Simulation summary

Crystal; Space group; Method; Result
orthorhombic TiTaGe₂; Pmmm; HSE06 hybrid DFT; volume 16 Å³/atom
trigonal La₂Ir; P3̄m1; r2SCAN+rVV10; "R(450 nm) 34 %; R(550 nm) 37 %; R(633 nm) 54 %; R(650 nm) 57 %"